Calculated properties

formula & symmetry & method & result \\
\hline
FrCsRb$_{2}$Pt$_{2}$H$_{4}$ & Amm2, #38 & PBEsol & volume of the unit cell 481.1 Å³; number of formula units Z 2; volume per atom 24.05 Å³ \\
NaLiCuF$_{4}$ & Imma, #74 & r2SCAN & volume of the unit cell 313.0 Å³; number of formula units Z 4 \\